Simulation summary

Formula & Symmetry & Method & Remark & Result \\
\hline
Hf₂ON₂ & C2/m, no. 12 & r2SCAN & - & mean Hf Bader volume 10.4 Å³; mean O Bader volume 12.3 Å³; mean N Bader volume 13.0 Å³ \\
β-As2Te3 & R-3m & r2SCAN+rVV10 & In frozen waves, with the same functional and other k-points, the mode nearest to the one at 15 cm⁻¹ lies at 22i, so that frequency is doubtful & linear strain along a (%) per 1% increase in volume 0.12; percentage change in lattice constant c for a volume change of 1% 0.76 \\